Simulation summary

- Cr2O (space group P-3m1): HISS (remark: not the ground state; doubtful) unit cell volume (Z = 1) 27.78 Å³, volume per atom 9.258 Å³
- NbPbS2 (space group P63/mmc): DFT-PBEsol conventional cell volume (8 atoms) 170.3 Å³